Simulation summary

At the r2SCAN meta-GGA level, Y5BiSb4 in I4/m shows a volume of the unit cell (20 atoms) of 605.4 Å³ and a volume per atom of 30.27 Å³.

According to DFT (PBEsol), FeCo2Ni4Zn in Pmm2 has a volume of the unit cell (Z = 1) of 85.97 Å³.

According to r2SCAN meta-GGA, Sr2NiCoN2 in P42/mnm has a volume of the unit cell of 200.4 Å³ and a number of formula units Z of 2.

According to DFT (PBEsol), hexagonal close-packed zirconium has a volume of the unit cell (2 atoms) of 44.92 Å³.

At the MACE-MPA-0 (machine-learned potential) level, ordered Hf0.5Zr0.5O2 in P21 shows a volume of the unit cell of 138.5 Å³ and a number of atoms in the cell of 12.

At the rSCAN level, niobium nitride in Cmcm shows a volume of the unit cell (Z = 4) of 88.25 Å³ and a volume per atom of 11.03 Å³.

According to DFT (PBEsol), TiMoIrO9 in P4mm has a volume of the unit cell (12 atoms) of 163.1 Å³.

According to PET-OMAD-S (machine-learned potential), NbWV2Ge8 in Pmmm has a volume of the unit cell (Z = 1) of 178.5 Å³.

According to DFT (PBE), TiRhCoAl in P4mm has a volume of the unit cell of 53.55 Å³, a number of formula units Z of 1 and a volume per atom of 13.39 Å³.

According to DFT (PBEsol), B2 TiRu in Pm-3m has a volume of the unit cell of 28.22 Å³ and a number of formula units Z of 1.

At the r2SCAN meta-GGA level, Ti3N2Se in P-6m2 shows a volume of the unit cell of 70.56 Å³ and a number of formula units Z of 1.

At the PET-MAD-S 1.6 (machine-learned potential) level, Be2HgSSe2 in Cmc21 shows a volume of the unit cell of 467.2 Å³ and a number of atoms in the cell of 24.

At the PET-OMat-S (machine-learned potential) level, PtIr3Ge2 in P-6m2 shows a volume of the unit cell (Z = 1) of 89.94 Å³ and a volume per atom of 14.99 Å³.

According to r2SCAN meta-GGA, Ag2O3 in Fdd2 has a volume of the unit cell of 500.4 Å³ and a number of atoms in the cell of 40.

According to r2SCAN meta-GGA, RbBaSrO6I in R3 has a volume of the unit cell (hexagonal axes) of 551.3 Å³ and a number of formula units Z of 3.

At the BEEF-vdW level, ordered Ta1.5Nb0.5Se1.5S1.5 in Pm shows a volume of the unit cell of 195.7 Å³, a number of atoms in the cell of 10 and a volume per atom of 19.57 Å³.